First-principles data

When monoclinic O7Ti2Y2 in P21/c is calculated with G0W0 from r2SCAN (with r2SCAN's spin-orbit coupling added), the computed lowest direct G₀W₀ quasiparticle gap including SOC is 6.41 eV and the computed minimum direct gap minus fundamental gap from G0W0 with spin-orbit coupling is 0.00 eV.
When TlAcO3 in P21/m is calculated with G0W0 from r2SCAN (with r2SCAN's spin-orbit coupling added), the computed lowest direct G₀W₀ quasiparticle gap including SOC is 3.14 eV and the computed minimum direct gap minus fundamental gap from G0W0 with spin-orbit coupling is 0.37 eV.
We ran G0W0 from r2SCAN (with r2SCAN's spin-orbit coupling added) on trigonal ordered Ga0.5Al0.5N in P3m1 and found that its computed lowest direct G₀W₀ quasiparticle gap including SOC is 4.69 eV and its computed minimum direct gap minus fundamental gap from G0W0 with spin-orbit coupling is 0.00 eV.
When tetragonal B2F8Mg in P4/nnc is calculated with G0W0 from r2SCAN, the computed lowest direct G₀W₀ quasiparticle gap including SOC is 13.71 eV and the computed minimum direct gap minus fundamental gap from G0W0 with spin-orbit coupling is 0.00 eV.
We ran G0W0 from r2SCAN (with r2SCAN's spin-orbit coupling added) on ottemannite S3Sn2 in Pnma and found that its computed lowest direct G₀W₀ quasiparticle gap including SOC is 1.30 eV and its computed minimum direct gap minus fundamental gap from G0W0 with spin-orbit coupling is 0.06 eV.
When rhombohedral AsB6 in R-3m is calculated with G0W0 from r2SCAN (with r2SCAN's spin-orbit coupling added), the computed lowest direct G₀W₀ quasiparticle gap including SOC is 3.77 eV and the computed minimum direct gap minus fundamental gap from G0W0 with spin-orbit coupling is 0.20 eV.
We ran G0W0 from r2SCAN (with r2SCAN's spin-orbit coupling added) on monoclinic AlO4Ta in P2/c and found that its computed lowest direct G₀W₀ quasiparticle gap including SOC is 6.25 eV and its computed minimum direct gap minus fundamental gap from G0W0 with spin-orbit coupling is 0.27 eV.
We ran G0W0 from r2SCAN (with r2SCAN's spin-orbit coupling added) on monoclinic F6LaRb3 in P21/c and found that its computed lowest direct G₀W₀ quasiparticle gap including SOC is 10.15 eV and its computed minimum direct gap minus fundamental gap from G0W0 with spin-orbit coupling is 0.00 eV.